Simulation summary

r²SCAN predicts that HfTiC2 (R-3m) has a ρ of 9.17 g cm⁻³, a decomposition energy (negative if stable) of 47 meV atom⁻¹, an atomisation energy per atom of 7.55 eV atom⁻¹ and a DOS at the Fermi level of 0.12 per eV per atom.